Formula	Space group	Case	Method	Remark	Surface formation energy [J/m²]
Ta₃W₂Mo₂ (100) surface	P1̄	film 8.1 angstroms in thickness	DFT-PBEsol	-	3.4
DyAl₃C₃ (101̄1) surface	P6₃/mmc	-	DFT-r2SCAN	may be polar	2.1
Ga3OBr5	P-1	(110) surface	r2SCAN+rVV10	-	0.2
ReRuOs (301̄) surface	P2₁/m	-	DFT-r2SCAN	-	3.4
Na₂UTe₂O₁₀ (201̄) surface	C2/m	O-terminated, with Na beneath	DFT-r2SCAN	-	0.5
Ag₈Cu (100) surface	C2/m	film 8.7 angstroms in thickness	SevenNet-0 (machine-learned potential)	-	0.9
cubic KAlO₂ (311) surface	-	-	DFT-r2SCAN	perhaps lowered by a distortion	1.1
K₃NaCr₂O₈ (001) surface	C2/c	spin-paired calculation	DFT-r2SCAN	may be polar	0.8
CsV(SO4)2	P-3	(10-10) surface, ending in O over SO	r2SCAN+U	-	0.4
HfGeSe₄ (010) surface	P2₁/c	-	r2SCAN+rVV10	-	0.3
V₃Ga₂N (211) surface	P4₁32	-	DFT-r2SCAN	-	2.0
GaTi₄SbO₁₂ (121) surface	P2₁2₁2	-	DFT-r2SCAN	may be polar	1.4
Mo₂CoNiSi₂ (112̄0) surface	R3m	film 7.7 angstroms in thickness	DFT-r2SCAN	-	2.0
Ca4Al6O13	I-43m	(100) surface	DFT-r2SCAN	-	1.7
Ba₂Ru₂O₇ (001) surface	Ima2	-	DFT-r2SCAN	-	0.7
AgCu₂PS₄ (010) surface	Pmn2₁	terminated by 2 S, with 2 Cu beneath	DFT-r2SCAN	-	0.2
NbV5W4	P4/mmm	(110) surface, 6.5 Å film	DFT-r2SCAN	-	3.0
B19 VPt (001) surface	Pmma	film 19.0 angstroms in thickness	rev-vdW-DF2	doubtful: it includes the strain energy of another functional's geometry	2.4
KAsF₆ (101̄0) surface	R3̄m	terminated by F (out of 3 F), with 2 F (out of 3 F) and KAs beneath	DFT-r2SCAN	-	0.1
KNaNdNbO₅ (100) surface	P4/nmm	terminated by 2 O, with KNaNdNbO beneath	DFT-r2SCAN	-	0.9
CrAl4	I4/m	(101) surface, 12.1 Å film	SevenNet-l3i5 (machine-learned potential)	-	1.3
Sc2NiGe6	C2/m	(11-1) surface, no spin	r2SCAN+rVV10	-	1.4
perovskite YScO₃ (021) surface	-	-	DFT-r2SCAN	-	1.6
Ta₂WO₃ (001) surface	P4/mmm	-	DFT-r2SCAN	-	1.9
CoNi₃Si₄ (102̄) surface	P2₁/m	spin-paired calculation	RPBE	-	1.8
RuO2	P42/mnm	(100) surface	DFT-r2SCAN	-	1.7
Sc4PdZn3	P4/mmm	(111) surface	DFT-r2SCAN	-	1.5
PdAuIn	R-3m	(11-20) surface, 4.4 Å film	DFT-HSE06	doubtful: it includes the strain energy of another functional's geometry	0.8
ScW₂C₃ (101̄2) surface	P6₃/mmc	-	DFT-PBEsol	-	3.1
nickeline (NiAs)	-	(112̄4) surface, spin-paired calculation	DFT-r2SCAN	-	1.0
Hf₂AuAl₃ (011̄2) surface	R3̄m	-	DFT-r2SCAN	-	1.9
Co₇Ni (331) surface	Fm3̄m	-	DFT-r2SCAN	-	2.6